Calculated properties

PBEsol predicts that Ti2HfO [Cmmm] has a lowest ω_opt(Γ) (< 0 if imaginary) of 156.8 cm^-1, a coefficient of linear expansion at 300 K averaged over the three principal axes of 7.468 ×10⁻⁶ K⁻¹, a Grüneisen constant γ at 300 K of 1.426, a molar heat capacity at constant pressure and 300 K of 87.40 J/(mol K) and an entropy at 298.15 K of 96.88 J/(mol K).
PET-OMAD-S (machine-learned potential) gives InSiP [R3m] a lowest ω_opt(Γ) (< 0 if imaginary) of 46.47 cm^-1, a coefficient of linear expansion at 300 K averaged over the three principal axes of 4.539 ×10⁻⁶ K⁻¹, an α⊥c(300 K) of 1.047 ×10⁻⁶ K⁻¹, a linear expansion coefficient α∥c at 300 K of 11.52 ×10⁻⁶ K⁻¹, a Grüneisen constant γ at 300 K of 0.614 and a molar heat capacity at constant pressure and 300 K of 65.79 J/(mol K).
In experiments on AlB2 (P6/mmm), the heat capacity is 43.64 J/(mol K) (298.15 K). PET-OMAD-S (machine-learned potential) predicts that AlB2 [P6/mmm] has a lowest ω_opt(Γ) (< 0 if imaginary) of 291.2 cm^-1, a coefficient of linear expansion at 300 K averaged over the three principal axes of 11.73 ×10⁻⁶ K⁻¹, an α⊥c(300 K) of 7.984 ×10⁻⁶ K⁻¹, a linear expansion coefficient α∥c at 300 K of 19.21 ×10⁻⁶ K⁻¹, a Grüneisen constant γ at 300 K of 2.021 and a molar heat capacity at constant pressure and 300 K of 48.78 J/(mol K).
r2SCAN predicts that GaPtNb [F-43m] has a lowest ω_opt(Γ) (< 0 if imaginary) of 188.6 cm^-1, a coefficient of linear expansion at 300 K averaged over the three principal axes of 6.218 ×10⁻⁶ K⁻¹, a Grüneisen constant γ at 300 K of 1.598, a molar heat capacity at constant pressure and 300 K of 70.92 J/(mol K) and an entropy at 298.15 K of 95.46 J/(mol K).
As measured, AgGaSe2 (I-42d) has a linear thermal expansion coefficient of 7.1 10⁻⁶/K (300 K). As measured, AgGaSe2 (chalcopyrite, I-42d) has a linear thermal expansion coefficient of 6.5 10⁻⁶/K (301 K, average over axes, X-ray powder diffraction) and a linear thermal expansion coefficient of -13.3 10⁻⁶/K (along c, 301 K, X-ray powder diffraction). PBEsol gives AgGaSe2 [P42/m] a lowest ω_opt(Γ) (< 0 if imaginary) of 37.07 cm^-1, a coefficient of linear expansion at 300 K averaged over the three principal axes of -6.630 ×10⁻⁶ K⁻¹, an α⊥c(300 K) of -5.218 ×10⁻⁶ K⁻¹, a linear expansion coefficient α∥c at 300 K of -9.452 ×10⁻⁶ K⁻¹, a Grüneisen constant γ at 300 K of -0.104 and a molar heat capacity at constant pressure and 300 K of 95.24 J/(mol K).
PET-OMAD-S (machine-learned potential) gives cubic Pt3Zr a lowest ω_opt(Γ) (< 0 if imaginary) of 118.2 cm^-1, a coefficient of linear expansion at 300 K averaged over the three principal axes of 8.891 ×10⁻⁶ K⁻¹, a Grüneisen constant γ at 300 K of 2.327, a molar heat capacity at constant pressure and 300 K of 98.12 J/(mol K) and an entropy at 298.15 K of 152.16 J/(mol K).
r2SCAN predicts that CuPdLaCa [F-43m] has a lowest ω_opt(Γ) (< 0 if imaginary) of 55.76 cm^-1, a coefficient of linear expansion at 300 K averaged over the three principal axes of 15.56 ×10⁻⁶ K⁻¹, a Grüneisen constant γ at 300 K of 1.573, a molar heat capacity at constant pressure and 300 K of 101.44 J/(mol K) and an entropy at 298.15 K of 187.72 J/(mol K).
r2SCAN gives K2ScRuO6 [Fm-3m] a lowest ω_opt(Γ) (< 0 if imaginary) of 150.8 cm^-1, a coefficient of linear expansion at 300 K averaged over the three principal axes of 8.191 ×10⁻⁶ K⁻¹, a Grüneisen constant γ at 300 K of 1.349, a molar heat capacity at constant pressure and 300 K of 202.8 J/(mol K) and an entropy at 298.15 K of 199.3 J/(mol K).
When TeO2 (P41212) is measured, the heat capacity is 15.89 cal/(mol K) (298 K) and the standard entropy is 16.99 cal/(mol K) (298 K). When TeO2 (amorphous) is measured, the linear thermal expansion coefficient is 15.5 10⁻⁶/K. When TeO2 (paratellurite, P41212) is measured, the Grüneisen parameter is 0.9 (298 K). r2SCAN gives TeO2 [P212121] a lowest ω_opt(Γ) (< 0 if imaginary) of 54.87 cm^-1, a coefficient of linear expansion at 300 K averaged over the three principal axes of 15.47 ×10⁻⁶ K⁻¹, a Grüneisen constant γ at 300 K of 0.645, a molar heat capacity at constant pressure and 300 K of 58.95 J/(mol K) and an entropy at 298.15 K of 70.20 J/(mol K).
PET-OMAD-S (machine-learned potential) gives BiSr2I [R-3m] a lowest ω_opt(Γ) (< 0 if imaginary) of 48.07 cm^-1, a coefficient of linear expansion at 300 K averaged over the three principal axes of 25.70 ×10⁻⁶ K⁻¹, an α⊥c(300 K) of 23.77 ×10⁻⁶ K⁻¹, a linear expansion coefficient α∥c at 300 K of 29.55 ×10⁻⁶ K⁻¹, a Grüneisen constant γ at 300 K of 1.501 and a molar heat capacity at constant pressure and 300 K of 101.88 J/(mol K).
r2SCAN gives VS [P-6m2] a lowest ω_opt(Γ) (< 0 if imaginary) of 394.9 cm^-1, a coefficient of linear expansion at 300 K averaged over the three principal axes of 8.560 ×10⁻⁶ K⁻¹, an α⊥c(300 K) of 8.664 ×10⁻⁶ K⁻¹, a linear expansion coefficient α∥c at 300 K of 8.351 ×10⁻⁶ K⁻¹, a Grüneisen constant γ at 300 K of 1.666 and a molar heat capacity at constant pressure and 300 K of 43.40 J/(mol K).
PBEsol predicts that BiBa3O [Pm-3m] has a lowest ω_opt(Γ) (< 0 if imaginary) of 66.24 cm^-1, a coefficient of linear expansion at 300 K averaged over the three principal axes of 16.23 ×10⁻⁶ K⁻¹, a Grüneisen constant γ at 300 K of 1.558, a molar heat capacity at constant pressure and 300 K of 125.65 J/(mol K) and an entropy at 298.15 K of 237.85 J/(mol K).
r2SCAN predicts that YSbO4 [Cmmm] has a lowest ω_opt(Γ) (< 0 if imaginary) of 100.3 cm^-1, a coefficient of linear expansion at 300 K averaged over the three principal axes of 2.945 ×10⁻⁶ K⁻¹, a Grüneisen constant γ at 300 K of 0.631, a molar heat capacity at constant pressure and 300 K of 114.00 J/(mol K) and an entropy at 298.15 K of 113.46 J/(mol K).
PBEsol gives Be2SrN2 [I4/mcm] a lowest ω_opt(Γ) (< 0 if imaginary) of 120.8 cm^-1, a coefficient of linear expansion at 300 K averaged over the three principal axes of 9.991 ×10⁻⁶ K⁻¹, a linear expansion coefficient α∥c at 300 K of 27.15 ×10⁻⁶ K⁻¹, a Grüneisen constant γ at 300 K of 1.265, a molar heat capacity at constant pressure and 300 K of 79.85 J/(mol K) and an entropy at 298.15 K of 76.20 J/(mol K).
PET-OMAD-S (machine-learned potential) gives Al2Ga2As3Sb [Cmm2] a lowest ω_opt(Γ) (< 0 if imaginary) of 63.36 cm^-1, a coefficient of linear expansion at 300 K averaged over the three principal axes of 4.194 ×10⁻⁶ K⁻¹, a Grüneisen constant γ at 300 K of 0.487, a molar heat capacity at constant pressure and 300 K of 183.60 J/(mol K) and an entropy at 298.15 K of 259.20 J/(mol K).
PET-OMAD-S (machine-learned potential) gives AgAuZrMg [F-43m] a lowest ω_opt(Γ) (< 0 if imaginary) of 77.38 cm^-1, a coefficient of linear expansion at 300 K averaged over the three principal axes of 13.77 ×10⁻⁶ K⁻¹, a Grüneisen constant γ at 300 K of 2.052, a molar heat capacity at constant pressure and 300 K of 97.92 J/(mol K) and an entropy at 298.15 K of 163.48 J/(mol K).
r2SCAN predicts that CuAgLaCa [F-43m] has a lowest ω_opt(Γ) (< 0 if imaginary) of 55.44 cm^-1, a coefficient of linear expansion at 300 K averaged over the three principal axes of 15.92 ×10⁻⁶ K⁻¹, a Grüneisen constant γ at 300 K of 1.490, a molar heat capacity at constant pressure and 300 K of 101.76 J/(mol K) and an entropy at 298.15 K of 188.64 J/(mol K).
PET-OMAD-S (machine-learned potential) predicts that SnHfO4 [P21/m] has a lowest ω_opt(Γ) (< 0 if imaginary) of 75.36 cm^-1, a coefficient of linear expansion at 300 K averaged over the three principal axes of 9.463 ×10⁻⁶ K⁻¹, a Grüneisen constant γ at 300 K of 1.551, a molar heat capacity at constant pressure and 300 K of 115.74 J/(mol K) and an entropy at 298.15 K of 117.96 J/(mol K).
PBEsol gives CuPtRuNb [Pmmm] a lowest ω_opt(Γ) (< 0 if imaginary) of 111.3 cm^-1, a coefficient of linear expansion at 300 K averaged over the three principal axes of 8.212 ×10⁻⁶ K⁻¹, a Grüneisen constant γ at 300 K of 2.249, a molar heat capacity at constant pressure and 300 K of 96.84 J/(mol K) and an entropy at 298.15 K of 132.44 J/(mol K).
PBEsol predicts that HfPtSi [Pnma] has a lowest ω_opt(Γ) (< 0 if imaginary) of 77.15 cm^-1, a coefficient of linear expansion at 300 K averaged over the three principal axes of 7.604 ×10⁻⁶ K⁻¹, a Grüneisen constant γ at 300 K of 2.001, a molar heat capacity at constant pressure and 300 K of 68.94 J/(mol K) and an entropy at 298.15 K of 94.14 J/(mol K).
PET-OMAD-S (machine-learned potential) gives Cu2HgSiS4 [I-42m] a lowest ω_opt(Γ) (< 0 if imaginary) of 42.85 cm^-1, a coefficient of linear expansion at 300 K averaged over the three principal axes of 7.026 ×10⁻⁶ K⁻¹, a Grüneisen constant γ at 300 K of 0.869, a molar heat capacity at constant pressure and 300 K of 178.56 J/(mol K) and an entropy at 298.15 K of 256.16 J/(mol K).
PBEsol predicts that Ta2MoCr [Fm-3m] has a lowest ω_opt(Γ) (< 0 if imaginary) of 164.6 cm^-1, a coefficient of linear expansion at 300 K averaged over the three principal axes of 5.998 ×10⁻⁶ K⁻¹, a Grüneisen constant γ at 300 K of 1.673, a molar heat capacity at constant pressure and 300 K of 96.44 J/(mol K) and an entropy at 298.15 K of 125.16 J/(mol K).
PET-OMAD-S (machine-learned potential) gives AgCa2Si [Fm-3m] a lowest ω_opt(Γ) (< 0 if imaginary) of 79.43 cm^-1, a coefficient of linear expansion at 300 K averaged over the three principal axes of 20.01 ×10⁻⁶ K⁻¹, a Grüneisen constant γ at 300 K of 1.632, a molar heat capacity at constant pressure and 300 K of 98.00 J/(mol K) and an entropy at 298.15 K of 155.60 J/(mol K).
PET-OMAD-S (machine-learned potential) predicts that Ga2AlN3 [Imm2] has a lowest ω_opt(Γ) (< 0 if imaginary) of 169.4 cm^-1, a coefficient of linear expansion at 300 K averaged over the three principal axes of 3.793 ×10⁻⁶ K⁻¹, a Grüneisen constant γ at 300 K of 0.822, a molar heat capacity at constant pressure and 300 K of 102.84 J/(mol K) and an entropy at 298.15 K of 88.68 J/(mol K).